DFT results

compound  symmetry  system  theory  remark  result
Ag2MnAlTe4  I-4  -  r²SCAN + SOC  -  magnetocrystalline anisotropy energy per unit volume -0.62 MJ/m³; magnetocrystalline anisotropy (MCA) -0.94 meV per magnetic atom; spin magnetisation 0.19 T
Sn3HfS3Se5  P3m1  +1% biaxial strain in the (0001) plane  HLE17  -  onset of the high-absorption region (α ≥ 10/μm) 1.953 eV; reflectance R at λ = 589 nm 32.75 %; 589 nm refractive index 3.559; extinction coefficient at 589 nm 0.618; 193 nm refractive index 1.981; extinction coefficient at 193 nm 2.160
BaBeUS4  P21/m  -  DFT (r2SCAN)  -  modulus of the U atomic spin moment with SO coupling 1.82 μ_B; total spin moment (SOC included) 1.89 μB per formula unit
monoclinic HfO₂  -  Cu–S defect pair (Cuᵢ–S(O))  hybrid DFT (HSE06)  S_O–Cu_i(+7) may not be converged; the host may rearrange around S_O–Cu_i(+7); a level of S_O–Cu_i may be missing  binding energy E_b (positive means attraction) for S(O)•••• + Cuᵢ••• ⇌ (S(O)-Cuᵢ)••••••• -1.33 eV
1T-ZrS₂  P3̄m1  Ta dopant on a Zr site (Ta(Zr)), in the growth environment that most promotes this defect  r²SCAN+rVV10 with HSE06 band edges  further charges may be stable  energy of formation for net charge +1 with the electron chemical potential at the VBM -0.75 eV
Cs3PrPm2S6  C2/m  -  r²SCAN+rVV10  -  average QTAIM charge of Cs 0.79 e; average QTAIM charge of Pr 1.97 e; average QTAIM charge of Pm 1.96 e; average QTAIM charge of S -1.38 e
YNi4Cu8  I4/mmm  -  DFT (r2SCAN)  -  imaginary part of the interband dielectric function at 3 eV 13; imaginary part of the interband dielectric function at 5 eV 6.2
CrMnGa  I4mm  -  DFT (r2SCAN)  -  calculated band gap E_g 0.00 eV